Computed values

at 0 K, r²SCAN+rVV10 run on trigonal LiBa₂InTe₃ (P3m1) finished: largest clamped electro-optic coefficient = 7.85 pm/V, largest n³r at constant strain = 121.0 pm/V, clamped (n³r/ε)_max with ε along the field = 10.50 pm/V